First-principles data

| Compound | Space group | Functional | Lowest Γ-point phonon frequency excluding acoustic modes (imaginary reported as negative) [cm^-1] |
|---|---|---|---|
| In5NPSb3 | Cm, monoclinic | SevenNet-l3i5 (machine-learned potential) | 32.52 |
| Ca2LaO6Ta | R-3, rhombohedral | SevenNet-l3i5+D3(BJ) (machine-learned potential) | 107.3 |